Calculated properties

Q: What does DFT (r2SCAN) give for ZrPd3Au3 (space group P6_3/m)?
A: The energy above hull is 75 meV/atom, the cohesive energy is 4.47 eV/atom, the states at Fermi level is 0.39 per eV per atom, the unenhanced Sommerfeld coefficient is 6.37 mJ/(mol K²), the density is 14.13 g/cm³ and the formation energy with spin-orbit coupling is -0.447 eV/atom.

Experiment gives Cr2N (P-31m) a cohesive energy of 4.78 eV per atom (hexagonal, atomization enthalpy at 298 K, thermochemical cycle) and a density of 6.51 g/cm³ (hexagonal, theoretical density).
Task: estimate the DFT (r2SCAN) result for Cr2N (space group P-31m).
Answer: energy above hull 138 meV/atom, cohesive energy 4.36 eV/atom, states at Fermi level 0.42 per eV per atom, unenhanced Sommerfeld coefficient 2.97 mJ/(mol K²) and density 6.36 g/cm³

Q: What does DFT (r2SCAN) give for Zr3Ti3GeSi2 (space group P-62m)?
A: The energy above hull is 26 meV/atom, the cohesive energy is 5.75 eV/atom, the states at Fermi level is 0.57 per eV per atom, the unenhanced Sommerfeld coefficient is 12.15 mJ/(mol K²) and the density is 5.67 g/cm³.

Q: What does DFT (r2SCAN) give for Sr2Mg12Pt7 (space group P-6)?
A: The energy above hull is 0.0 meV/atom, the cohesive energy is 3.80 eV/atom, the states at Fermi level is 0.33 per eV per atom, the unenhanced Sommerfeld coefficient is 16.6 mJ/(mol K²), the density is 7.24 g/cm³ and the formation energy with spin-orbit coupling is -0.725 eV/atom.

Q: What does DFT (r2SCAN) give for Ba2Zn2Sn3 (space group Cmcm)?
A: The energy above hull is 94 meV/atom, the cohesive energy is 2.90 eV/atom, the states at Fermi level is 0.36 per eV per atom, the unenhanced Sommerfeld coefficient is 5.88 mJ/(mol K²), the density is 6.15 g/cm³ and the formation energy with spin-orbit coupling is -0.501 eV/atom.

Task: estimate the DFT (r2SCAN) result for KThCu2P2 (space group P-3m1).
Answer: energy above hull 5 meV/atom, cohesive energy 4.38 eV/atom, states at Fermi level 0.36 per eV per atom, unenhanced Sommerfeld coefficient 5.04 mJ/(mol K²), density 6.06 g/cm³ and formation energy with spin-orbit coupling -0.818 eV/atom

Q: What does DFT (r2SCAN) give for LaBi2O4Se (space group P4/mmm)?
A: The energy above hull is 80 meV/atom, the cohesive energy is 4.64 eV/atom, the states at Fermi level is 0.18 per eV per atom, the unenhanced Sommerfeld coefficient is 3.36 mJ/(mol K²), the density is 7.90 g/cm³ and the formation energy with spin-orbit coupling is -1.739 eV/atom.

Task: estimate the DFT (r2SCAN) result for Sr6Ag3N (space group P2_1/c).
Answer: energy above hull 67 meV/atom, cohesive energy 2.73 eV/atom, states at Fermi level 0.47 per eV per atom, unenhanced Sommerfeld coefficient 11.0 mJ/(mol K²) and density 4.35 g/cm³

Q: What does r²SCAN+U give for Ba3Ti2NbO9 (space group P-3m1)?
A: The energy above hull is 0.0 meV/atom, the states at Fermi level is 0.17 per eV per atom, the unenhanced Sommerfeld coefficient is 5.9 mJ/(mol K²) and the density is 6.27 g/cm³.

Q: What does DFT (r2SCAN) give for Li2ScPaSe4 (space group P2/m)?
A: The energy above hull is 36 meV/atom, the cohesive energy is 4.60 eV/atom, the states at Fermi level is 0.37 per eV per atom, the unenhanced Sommerfeld coefficient is 6.88 mJ/(mol K²), the density is 5.68 g/cm³ and the formation energy with spin-orbit coupling is -1.645 eV/atom.

Q: What does DFT (r2SCAN) give for Ti6Ga2Al (space group P-62m)?
A: The energy above hull is 85 meV/atom, the cohesive energy is 4.49 eV/atom, the states at Fermi level is 0.76 per eV per atom, the unenhanced Sommerfeld coefficient is 16.11 mJ/(mol K²) and the density is 4.99 g/cm³.

Q: What does DFT (r2SCAN) give for MgZr5Zn6 (space group Immm)?
A: The energy above hull is 29 meV/atom, the cohesive energy is 3.53 eV/atom, the states at Fermi level is 0.52 per eV per atom, the unenhanced Sommerfeld coefficient is 14.8 mJ/(mol K²) and the density is 6.66 g/cm³.

Task: estimate the DFT (r2SCAN) result for Sc2Co3Si4 (space group Cmce).
Answer: energy above hull 44 meV/atom, cohesive energy 5.22 eV/atom, states at Fermi level 0.47 per eV per atom, unenhanced Sommerfeld coefficient 9.99 mJ/(mol K²) and density 5.31 g/cm³

Q: What does DFT (r2SCAN) give for RuAgAs (space group P4/nmm)?
A: The energy above hull is 83 meV/atom, the cohesive energy is 4.15 eV/atom, the states at Fermi level is 0.21 per eV per atom, the unenhanced Sommerfeld coefficient is 1.50 mJ/(mol K²) and the density is 9.27 g/cm³.

Task: estimate the DFT (r2SCAN) result for Mg15Hf (space group P-6m2).
Answer: energy above hull 44 meV/atom, cohesive energy 1.96 eV/atom, states at Fermi level 0.45 per eV per atom, unenhanced Sommerfeld coefficient 16.8 mJ/(mol K²), density 2.52 g/cm³ and formation energy with spin-orbit coupling 0.043 eV/atom

Q: What does DFT (r2SCAN) give for NiIrAu (space group P4/nmm)?
A: The energy above hull is 68 meV/atom, the cohesive energy is 5.01 eV/atom, the states at Fermi level is 0.77 per eV per atom, the unenhanced Sommerfeld coefficient is 5.46 mJ/(mol K²), the density is 17.53 g/cm³ and the formation energy with spin-orbit coupling is 0.040 eV/atom.

Task: estimate the DFT (r2SCAN) result for Ti4TaRh3 (space group P4/mmm).
Answer: energy above hull 42 meV/atom, cohesive energy 6.00 eV/atom, states at Fermi level 0.97 per eV per atom, unenhanced Sommerfeld coefficient 18.24 mJ/(mol K²), density 9.20 g/cm³ and formation energy with spin-orbit coupling -0.624 eV/atom

Q: What does DFT (r2SCAN) give for PdP4 (space group C2/c)?
A: The energy above hull is 119 meV/atom, the cohesive energy is 3.71 eV/atom, the states at Fermi level is 0.47 per eV per atom, the unenhanced Sommerfeld coefficient is 5.55 mJ/(mol K²) and the density is 4.42 g/cm³.

Experiment gives FePd3 (Pm-3m) a Sommerfeld coefficient of 32.68 mJ/(mol K²) (atomically ordered alloy).
Q: What does DFT (r2SCAN) give for FePd3 (space group I4/mmm)?
A: The energy above hull is 6 meV/atom, the cohesive energy is 4.39 eV/atom, the states at Fermi level is 0.46 per eV per atom, the unenhanced Sommerfeld coefficient is 4.36 mJ/(mol K²) and the density is 10.83 g/cm³.

Q: What does r²SCAN+rVV10 give for La2YTe4 (space group Imma)?
A: The energy above hull is 51 meV/atom, the cohesive energy is 5.02 eV/atom, the states at Fermi level is 0.34 per eV per atom, the unenhanced Sommerfeld coefficient is 5.60 mJ/(mol K²), the density is 5.84 g/cm³ and the formation energy with spin-orbit coupling is -1.753 eV/atom.

Task: estimate the DFT (r2SCAN) result for Fe7Co (space group I4/mmm).
Answer: energy above hull 5 meV/atom, cohesive energy 4.74 eV/atom, states at Fermi level 0.59 per eV per atom, unenhanced Sommerfeld coefficient 11.20 mJ/(mol K²) and density 8.06 g/cm³

Q: What does DFT (r2SCAN) give for Mg2Ag2Sn (space group P4/mbm)?
A: The energy above hull is 77 meV/atom, the cohesive energy is 2.58 eV/atom, the states at Fermi level is 0.31 per eV per atom, the unenhanced Sommerfeld coefficient is 3.60 mJ/(mol K²), the density is 6.37 g/cm³ and the formation energy with spin-orbit coupling is -0.100 eV/atom.

Task: estimate the DFT (r2SCAN) result for Cu14AuGa (space group Amm2).
Answer: energy above hull 25 meV/atom, cohesive energy 3.81 eV/atom, states at Fermi level 0.30 per eV per atom, unenhanced Sommerfeld coefficient 11.4 mJ/(mol K²), density 9.94 g/cm³ and formation energy with spin-orbit coupling -0.017 eV/atom

Task: estimate the DFT (r2SCAN) result for BaCu6As2 (space group P4/mmm).
Answer: energy above hull 14 meV/atom, cohesive energy 3.79 eV/atom, states at Fermi level 0.33 per eV per atom, unenhanced Sommerfeld coefficient 6.93 mJ/(mol K²) and density 7.29 g/cm³